First-principles data

In$_3$Se$_2$S$_2$ (C2/m, monoclinic) by Meep, on r2SCAN+rVV10 → contrast of the mask's dense lines 94.9 %, mask's difference in best focus between two pitches 7.1 nm
Zr2Te3 (R-3) by Meep, on r2SCAN → contrast of the mask's dense lines 95.6 %, mask's difference in best focus between two pitches 6.5 nm